Computed values

| Formula | Space group | Functional | Result |
|---|---|---|---|
| Au1 Cu2 Ga1 Mg4 | #166 | MACE-MPA-0 (machine-learned potential) | volume of the unit cell (hexagonal axes) 407.6 Å³; number of formula units Z 3 |
| Ba3 O12 Sn4 Sr1 | #25 | MACE-MPA-0 (machine-learned potential) | conventional cell volume 288.9 Å³; number of formula units Z 1 |
| gamma-phosphorus(V) nitride | - | SevenNet-0 (machine-learned potential) | cell volume (16 atoms) 152.3 Å³ |
| ordered Mg₂IrGe₀.₅Si₀.₅ | #187 | DFT (r2SCAN) | unit-cell volume 135.5 Å³; number of atoms in the cell 8; volume per atom 16.94 Å³ |
| Al4 Co1 Cu2 | #12 | MACE-MPA-0 (machine-learned potential) | volume of the conventional unit cell 188.5 Å³; number of formula units Z 2 |
| 2H-chromium disulfide | #194 | rVV10 | volume of the conventional unit cell 100.9 Å³; number of atoms in the cell 6; volume per atom 16.81 Å³ |
| Cd1 S2 Zn1 | #160 | DFT (PBEsol) | volume of the conventional unit cell (hexagonal axes) 262.6 Å³; number of formula units Z 3; volume per atom 21.88 Å³ |
| MgCdCu3Sn | P63mc | hybrid DFT (HSE06) | cell volume (Z = 2) 199.7 Å³; volume per atom 16.64 Å³ |
| ordered BaMg₂Te₂.₅S₀.₅ | #5 | DFT (r2SCAN) | unit cell volume 758.2 Å³; number of atoms in the cell 24; volume per atom 31.59 Å³ |
| Al3B3As4Sb2 | P3m1 | SG4 | cell volume 234.1 Å³; number of atoms in the cell 12; volume per atom 19.51 Å³ |
| Bi1 Cs1 O9 Re2 | #2 | DFT (r2SCAN) | volume of the conventional unit cell (Z = 2) 495.3 Å³; volume per atom 19.05 Å³ |
| Cu4 S1 Se1 Si2 Te4 | #8 | PET-OMAD-S (machine-learned potential) | unit-cell volume 553.8 Å³; number of formula units Z 2; volume per atom 23.08 Å³ |